| Formula | Space group | experiment | Functional | Remark | Result |
|---|---|---|---|---|---|
| BaZn2SnCl8 | P-3 | - | r2SCAN+rVV10 | - | ΔE_hull 68 meV atom⁻¹; cohesive energy per atom 3.34 eV per atom; density ρ 3.46 g/cm^3; formation energy with SOC -1.705 eV per atom |
| RaGdAuSe3 | Cmcm | - | r2SCAN+rVV10 | - | ΔE_hull 0.0 meV atom⁻¹; cohesive energy per atom 4.69 eV per atom; density ρ 8.20 g/cm^3; formation energy with SOC -1.705 eV per atom |
| Cs6OCl4 | R-3c | - | r2SCAN+rVV10 | - | ΔE_hull 7 meV atom⁻¹; cohesive energy per atom 3.19 eV per atom; density ρ 3.86 g/cm^3 |
| NaLiCr2Se4 | Imma | - | r2SCAN | - | ΔE_hull 32 meV atom⁻¹; cohesive energy per atom 3.55 eV per atom; density ρ 4.80 g/cm^3 |
| Cs2NaTbCl6 | Fm-3m | - | r2SCAN+rVV10 | 4f levels left out | ΔE_hull 0.0 meV atom⁻¹; density ρ 3.62 g/cm^3 |
| Cu2CoSiS4 | I-42m | density 3.96 g/cm³ (tetragonal, calculated from X-ray cell) | r2SCAN | - | ΔE_hull 0.0 meV atom⁻¹; cohesive energy per atom 4.19 eV per atom; density ρ 4.04 g/cm^3 |
| Cs2Mg3Br8 | C2/m | - | r2SCAN+rVV10 | - | ΔE_hull 70 meV atom⁻¹; cohesive energy per atom 3.24 eV per atom; density ρ 3.62 g/cm^3 |
| Sr3CrSn2O9 | C2/m | - | r2SCAN+U | - | ΔE_hull 53 meV atom⁻¹; density ρ 6.10 g/cm^3; formation energy with SOC -2.546 eV per atom |
| BaZn2V2O8 | R-3 | - | r2SCAN | - | ΔE_hull 0.0 meV atom⁻¹; cohesive energy per atom 5.35 eV per atom; density ρ 4.95 g/cm^3 |
| RbLiPaCl6 | P-31c | - | r2SCAN+rVV10 | - | ΔE_hull 22 meV atom⁻¹; cohesive energy per atom 4.18 eV per atom; density ρ 3.16 g/cm^3; formation energy with SOC -2.270 eV per atom |
| MgAl2Te4 | I-42m | - | r2SCAN+rVV10 | - | ΔE_hull 17 meV atom⁻¹; cohesive energy per atom 3.43 eV per atom; density ρ 4.37 g/cm^3; formation energy with SOC -0.662 eV per atom |
| CsPbNpO6 | Imma | - | r2SCAN | - | ΔE_hull 72 meV atom⁻¹; cohesive energy per atom 4.78 eV per atom; density ρ 6.67 g/cm^3; formation energy with SOC -2.023 eV per atom |